Calculated properties

Within r2SCAN meta-GGA, Ca5Ag2Sb (I4/mcm) is found to have a saturation magnetization of 0.023 T and a spin polarization ratio at the Fermi level of 24 %. KPbCeCl6 (P-31c) was studied in r2SCAN+U, where its saturation magnetization equals 0.038 T. Within r2SCAN meta-GGA, VPd14Al (P4/mmm) is found to have a saturation magnetization of 0.047 T and a spin polarization ratio at the Fermi level of 29 %. Within r2SCAN+U, Rb2Pu3O8(SeO3)2 (P-1) is found to have a saturation magnetization of 0.19 T. Within r2SCAN+U+rVV10, CsYMnBr6 (P312) is found to have a saturation magnetization of 0.17 T. Within r2SCAN+U, Mn5In3O12 (P1) is found to have a saturation magnetization of 1.10 T and a spin polarization ratio at the Fermi level of 100 %. TiV2Rh (F-43m) was studied in r2SCAN meta-GGA, where its saturation magnetization equals 0.17 T and its spin polarization ratio at the Fermi level equals -71 %. Within r2SCAN meta-GGA, K3Ba2CeO6 (C2/m) is found to have a saturation magnetization of 0.050 T and a spin polarization ratio at the Fermi level of -100 %. Within r2SCAN meta-GGA, Y2Ni5Ga4 (Fmmm) is found to have a saturation magnetization of 0.015 T and a spin polarization ratio at the Fermi level of 5 %. Within r2SCAN+U, LiAc2MnO6 (Fm-3m) is found to have a saturation magnetization of 0.20 T and a spin polarization ratio at the Fermi level of 98 %. Within r2SCAN meta-GGA, L12 Fe3Ni (Pm-3m) is found to have a saturation magnetization of 2.29 T and a spin polarization ratio at the Fermi level of -74 %. When Ni0.5Zn0.5Fe2O4 (alloy, spinel, Fd-3m) is measured, the saturation magnetisation is 0.4946 T (ceramic, at 10 kOe, 1.11% porosity, vibrating sample magnetometer). ZnNiFe4O8 (R3m) was studied in r2SCAN+U, where its saturation magnetization equals 0.94 T. LiTl2IrO6 (C2/m) was studied in r2SCAN meta-GGA, where its saturation magnetization equals 0.19 T and its spin polarization ratio at the Fermi level equals -11 %. FeNiRuAl (F-43m) was studied in r2SCAN meta-GGA, where its saturation magnetization equals 1.06 T and its spin polarization ratio at the Fermi level equals -44 %. Within r2SCAN meta-GGA, CaGd2B10O19 (C2) is found to have a saturation magnetization of 0.52 T. CrNb3Te6 (P6322) was studied in r2SCAN+rVV10, where its saturation magnetization equals 0.15 T and its spin polarization ratio at the Fermi level equals 81 %. Pt2NiAl (Fm-3m) was studied in r2SCAN meta-GGA, where its saturation magnetization equals 0.092 T and its spin polarization ratio at the Fermi level equals -44 %. KPuTeS (R3m) was studied in r2SCAN+rVV10, where its saturation magnetization equals 0.47 T. MnCu2Al3 (P4/mmm) was studied in r2SCAN meta-GGA, where its saturation magnetization equals 0.43 T and its spin polarization ratio at the Fermi level equals -23 %. Within r2SCAN meta-GGA, La2Sc2Mg15 (R-3m) is found to have a saturation magnetization of 0.037 T and a spin polarization ratio at the Fermi level of 7 %. KU(PO4)2 (R-3) was studied in r2SCAN+U, where its saturation magnetization equals 0.064 T. MnCo (Pmm2) was studied in r2SCAN meta-GGA, where its saturation magnetization equals 1.57 T and its spin polarization ratio at the Fermi level equals -34 %. Within r2SCAN+U, Ca2YWO6 (P21/c) is found to have a saturation magnetization of 0.090 T. Within r2SCAN+U+rVV10, KMnTiCl6 (C2/c) is found to have a saturation magnetization of 0.29 T.